Computed values

## orthorhombic LiCuCoF6 in Cmmm
r²SCAN+U results
volume per atom: 11.1 A^3/atom